First-principles data

TmOI (thulium oxyiodide) [P4/nmm], at 600 K by r2SCAN+rVV10 -> frequency ω at which the normalized cumulative κL reaches 50% 62 cm^-1, frequency ω at which the normalized cumulative κL reaches 90% 435 cm^-1
Ba3Te4O11 [P-1], at 300 K by r2SCAN meta-GGA -> frequency ω at which the normalized cumulative κL reaches 50% 26 cm^-1, frequency ω at which the normalized cumulative κL reaches 90% 135 cm^-1
Y6MoO12 [R-3], at 600 K by r2SCAN meta-GGA -> frequency ω at which the normalized cumulative κL reaches 50% 62 cm^-1, frequency ω at which the normalized cumulative κL reaches 90% 216 cm^-1
Ca3Ce2ZrN6 [C2/m], at 300 K by r2SCAN meta-GGA -> frequency ω at which the normalized cumulative κL reaches 50% 70 cm^-1, frequency ω at which the normalized cumulative κL reaches 90% 197 cm^-1